First-principles data

Calculations on Ta4W (R-3m) with r²SCAN+rVV10 yield a density of states within about 0.2 eV of the Fermi energy of 1.014 states/eV per atom. With rVV10, we obtain for monoclinic Fe2Mn3Ni (No. 12) (using the Fe2Pd3Ni cell parameters) a density of states within about 0.2 eV of the Fermi energy of 2.004 states/eV per atom, a degree of spin polarisation around EF of 5.37 % and a maximum site-projected spin moment of 2.524 μB. Calculations on tetragonal Ag4TeO5 (No. 87) with SG4 yield a density of states within about 0.2 eV of the Fermi energy of 0.264 states/eV per atom. With vdW-DF3-opt2, we obtain for monoclinic AgBrCl (No. 11) a density of states within about 0.2 eV of the Fermi energy of 0.690 states/eV per atom.